Computed values

r2SCAN+U gives KRu₃Mo₂O₁₄ [R3̄m] a bulk elastic modulus of 42 GPa.
r2SCAN+U gives Mn₂FeSbO₆ [P2₁/c] a bulk elastic modulus of 186 GPa.
r2SCAN+U gives huntite-type ErFe₃(BO₃)₄ [R32] a bulk elastic modulus of 184 GPa.
PET-OMat-S (machine-learned potential) predicts that LiMgLa2Ru2Si4 [C222] has a bulk elastic modulus of 95 GPa.
r2SCAN+rVV10 gives MnSnS4 [P2/m] a bulk elastic modulus of 38 GPa.
PBEsol predicts that Ti₂NbRu₃ [P4/mmm] has a bulk elastic modulus of 242 GPa.
r²SCAN gives half-Heusler ErNiSb a bulk elastic modulus of 103 GPa.
PBEsol gives Ca₃VO₄ [P2/c] a bulk elastic modulus of 132 GPa.
r²SCAN gives NiCuZn₅ [P4/mmm] a bulk elastic modulus of 111 GPa.
r2SCAN+rVV10 predicts that Sr₆Sb₃O [Cmc2₁] has a bulk elastic modulus of 30 GPa.
r²SCAN gives Ho₃Ga₅O₁₂ garnet a bulk elastic modulus of 181 GPa.
r2SCAN+rVV10 predicts that ZnTi₂Sn₂O₇ [C2/c] has a bulk elastic modulus of 34 GPa.